DFT results

vdW-DF-cx predicts that AsS3 (space group P6, No. 168) has an exfoliation energy per unit area of 15.8 meV/Å^2.
r²SCAN+D4 gives 2H-molybdenum(IV) selenide an exfoliation energy per unit area of 19.7 meV/Å^2.
r²SCAN+rVV10 gives 2H-tungsten(IV) telluride an exfoliation energy per unit area of 23.0 meV/Å^2.
vdW-DF-cx gives PdO2 (space group P-3m1) an exfoliation energy per unit area of 21.5 meV/Å^2.
rev-vdW-DF2 gives InOH (space group Pmn2_1, No. 31) an exfoliation energy per unit area of 26.2 meV/Å^2.
r²SCAN+rVV10 gives BiPb2TlO4 (space group P4/nmm, No. 129) an exfoliation energy per unit area of 21.9 meV/Å^2.
r²SCAN+rVV10 gives AsTe3 (space group C2, No. 5) an exfoliation energy per unit area of 26.2 meV/Å^2 and an exfoliation energy excluding the vdW contribution of 11.0 meV/Å^2.
r²SCAN+rVV10 predicts that TlOBr (space group R-3m, No. 166) (orbitals: Br O Tl) has an exfoliation energy per unit area of 15.9 meV/Å^2, a Br s contribution to the monolayer valence band maximum of 0.0 %, a monolayer VBM Br(p) fraction of 95 %, an O s contribution to the monolayer valence band maximum of 0.0 %, a monolayer VBM O(p) fraction of 3 % and a Tl s contribution to the monolayer valence band maximum of 0.0 %.